Calculated properties

SrAlB3O6F2 (space group P2_1/c, monoclinic) by r2SCAN → magnitude of the Al quadrupole coupling constant 3.64 MHz, highest nuclear quadrupole resonance frequency of aluminum 1.06 MHz
SrGe2O5 (space group C2/c) by r2SCAN → conduction-band density-of-states effective mass 0.35 m_e, effective density of states for electrons at room temperature 5.2e+18 per cm³, energy distance from the lowest conduction band to the next 2.43 eV, effective mass (holes) 3.5 m_e, density of states effective mass of holes 5.9 m_e, effective density of states at the valence band edge at room temperature 3.6e+20 per cm³